Computed values

DFT-PBE gives BaCaTi2O6 [Fm-3m] a unit cell volume of 494.3 Å³ and a number of atoms in the cell of 40.
r²SCAN+rVV10 predicts that Pb(OH)2 [Pna21] has a unit cell volume of 243.4 Å³, a number of atoms in the cell of 20 and a volume per atom of 12.17 Å³.
mBEEF gives KCl₂ [I4/mmm] a unit cell volume of 409.5 Å³ and a number of atoms in the cell of 12.
PET-OMAD-S (machine-learned potential) gives ordered CuIn₀.₅Ga₀.₅O₂ [C2/m] a unit cell volume (16 atoms) of 196.3 Å³.